{"compound": "delafossite LaCuO2", "system": "neutral V_La defect, La-rich", "method": "DFT-r2SCAN", "E_f [eV]": 11.09}